MgIrIn intermetallic (P42/mmc) | r2SCAN | ρ: 8.99 g cm⁻³ | energy above the lowest-energy combination of other phases: -53 meV per atom | E_coh: 4.16 eV atom⁻¹ | electronic DOS g(E_F): 0.30 per eV per atom
nickel palladium fluoride (NiPdF4) (P21/c) | r²SCAN+U | ρ: 5.38 g cm⁻³ | energy above the lowest-energy combination of other phases: 13 meV per atom
rubidium beryllium oxide (Rb2BeO2) (I4/mmm) | HSE06 | ρ: 3.316 g cm⁻³ | nearest-neighbor distance averaged over all atoms: 1.988 Å | lattice parameter along the a axis: 4.142 Å | unit-cell parameter c: 12.38 Å | average distance from the Rb site to its 5 nearest neighbors: 2.944 Å
a-Hf0.7Sc0.18Al0.12O0.74N0.74 | r²SCAN+rVV10 (remark: a learned potential made the glass) | mass density: 8.455 g cm⁻³ | Young's modulus: 162 GPa | average number of nearest neighbors per cation: 5.59 | mean nearest-neighbour bond distance: 2.110 Å | formation energy per atom: -2.65 eV atom⁻¹
KAg2 (P63/mmc) | r2SCAN | ρ: 5.86 g cm⁻³ | energy above the lowest-energy combination of other phases: 14 meV per atom | E_coh: 2.18 eV atom⁻¹ | electronic DOS g(E_F): 0.25 per eV per atom
Ag4Au3Zn intermetallic (P4/mmm) | r2SCAN | ρ: 13.32 g cm⁻³ | energy above the lowest-energy combination of other phases: 28 meV per atom | E_coh: 2.98 eV atom⁻¹ | electronic DOS g(E_F): 0.25 per eV per atom
chromium disilicide (CrSi2) (I4/mmm) | r2SCAN | ρ: 5.16 g cm⁻³ | energy above the lowest-energy combination of other phases: -123 meV per atom | E_coh: 4.54 eV atom⁻¹ | electronic DOS g(E_F): 0.05 per eV per atom [observed: CrSi2 (P6222): density 5 g/cm³ (300 K)]
Y2Ir2Sn intermetallic (C2/c) | r²SCAN+rVV10 | ρ: 10.61 g cm⁻³ | energy above the lowest-energy combination of other phases: -12 meV per atom | E_coh: 6.37 eV atom⁻¹ | electronic DOS g(E_F): 0.69 per eV per atom
ZnAlAsSe (Pmn21) | r2SCAN | ρ: 4.49 g cm⁻³ | energy above the lowest-energy combination of other phases: 2 meV per atom | E_coh: 3.35 eV atom⁻¹
Fe2CoGe (F-43m) | r2SCAN | ρ: 8.76 g cm⁻³ | energy above the lowest-energy combination of other phases: 47 meV per atom | E_coh: 4.58 eV atom⁻¹ | electronic DOS g(E_F): 0.67 per eV per atom
CuPS3 (P42/mnm) | r²SCAN+rVV10 | ρ: 3.11 g cm⁻³ | energy above the lowest-energy combination of other phases: -6 meV per atom | E_coh: 3.69 eV atom⁻¹
Y4NiMn3O12 (P-1) | r2SCAN | ρ: 5.82 g cm⁻³ | energy above the lowest-energy combination of other phases: 6 meV per atom | E_coh: 6.19 eV atom⁻¹
lithium titanium molybdenum sulfide (Li4TiMo12S16) (P-1) | r2SCAN | ρ: 5.09 g cm⁻³ | E_coh: 4.82 eV atom⁻¹
Zn6In5GaAs6Te6 (Pmm2) | r²SCAN+rVV10 | ρ: 5.64 g cm⁻³ | energy above the lowest-energy combination of other phases: 13 meV per atom | E_coh: 2.93 eV atom⁻¹
Al6P5As (P-4m2) | r2SCAN | ρ: 2.590 g cm⁻³ | nearest-neighbor distance averaged over all atoms: 2.382 Å | lattice parameter along the a axis: 3.898 Å | unit-cell parameter c: 16.53 Å | average distance from the Al site to its 4 nearest neighbors: 2.387 Å
Ni2CuSi2 (R-3m) | r2SCAN | ρ: 7.04 g cm⁻³ | energy above the lowest-energy combination of other phases: 209 meV per atom | E_coh: 4.68 eV atom⁻¹ | electronic DOS g(E_F): 0.24 per eV per atom
Fe59B27Nb14 amorphous alloy | r2SCAN (remark: a learned potential made the glass) | mass density: 7.46 g cm⁻³
Ti4N5 (I4/m) | r2SCAN | ρ: 4.74 g cm⁻³ | energy above the lowest-energy combination of other phases: 43 meV per atom | E_coh: 6.47 eV atom⁻¹ | electronic DOS g(E_F): 0.22 per eV per atom
CuNi2O4 (P-1) | r²SCAN+U+rVV10 | ρ: 5.80 g cm⁻³ | energy above the lowest-energy combination of other phases: 99 meV per atom
MgTaSbO6 (Pna21) | r²SCAN+rVV10 | ρ: 6.95 g cm⁻³ | energy above the lowest-energy combination of other phases: 49 meV per atom | E_coh: 5.89 eV atom⁻¹
Y2Sc3Ni3 intermetallic (Pbcm) | r2SCAN | ρ: 5.00 g cm⁻³ | energy above the lowest-energy combination of other phases: 32 meV per atom | E_coh: 4.60 eV atom⁻¹ | electronic DOS g(E_F): 0.73 per eV per atom
Ta9B16N25 (P3) | r2SCAN | ρ: 9.11 g cm⁻³ | E_coh: 6.91 eV atom⁻¹ | electronic DOS g(E_F): 0.093 per eV per atom
rubidium molybdenum oxide (RbMoO3) (Pm-3m) | r²SCAN+rVV10 | ρ: 6.16 g cm⁻³ | energy above the lowest-energy combination of other phases: 58 meV per atom | E_coh: 5.27 eV atom⁻¹ | electronic DOS g(E_F): 0.22 per eV per atom
PdIn3 (Cmcm) | r2SCAN | ρ: 7.761 g cm⁻³ | nearest-neighbor distance averaged over all atoms: 2.847 Å | lattice parameter along the a axis: 5.744 Å | unit-cell parameter c: 4.737 Å | average distance from the In site to its 12 nearest neighbors: 3.281 Å
nickel gallium sulfide (Ni2GaS3) (Cc) | r2SCAN | ρ: 4.43 g cm⁻³
manganese cobalt silicide (Mn2Co3Si) (P63/mmc) | r2SCAN | ρ: 7.16 g cm⁻³ | energy above the lowest-energy combination of other phases: 119 meV per atom | E_coh: 4.47 eV atom⁻¹ | electronic DOS g(E_F): 0.56 per eV per atom
CrNi5Pt6 intermetallic (Immm) | r2SCAN | ρ: 15.8 g cm⁻³
CsLiB2C14 (Amm2) | r2SCAN | ρ: 2.52 g cm⁻³ | E_coh: 6.86 eV atom⁻¹
Sc2Fe3Ru intermetallic (P63/mmc) | r2SCAN | ρ: 6.56 g cm⁻³
La2CrPdAs2O2 (P-4m2) | r2SCAN | ρ: 6.85 g cm⁻³
a-Si0.53B0.47O0.98N0.53 | r²SCAN+rVV10 (remark: a learned potential made the glass) | mass density: 2.374 g cm⁻³ | Young's modulus: 98.220 GPa | average number of nearest neighbors per cation: 3.506 | mean nearest-neighbour bond distance: 1.566 Å | formation energy per atom: -2.070 eV atom⁻¹
SrLi2O2 (I41/amd) | HSE06 | ρ: 3.274 g cm⁻³ | nearest-neighbor distance averaged over all atoms: 1.937 Å | lattice parameter along the a axis: 5.219 Å | unit-cell parameter c: 9.944 Å | average distance from the Li site to its 2 nearest neighbors: 1.798 Å